r2SCAN meta-GGA gives a (31-42)-oriented Rh2Ge3Te3 surface (R-3) a surface energy per unit area of 0.89 J/m^2.
HSE06 hybrid DFT gives the Sn_Hf-Zr_Hf associate in m-hafnium oxide a defect magnetic moment μ in the q = 0 state of 0 μB and a defect magnetic moment μ in the q = -2 state of 0 μB.